Calculated properties

At the r²SCAN level, GaRuCoCr [F-43m] shows an E_above_hull of 36 meV/atom, a cohesion energy of 4.48 eV per atom, a DOS(EF) of 0.08 per eV per atom, a band value of the electronic specific heat coefficient of 0.72 mJ/(mol K²) and a mass per unit volume of 9.31 g/cm³.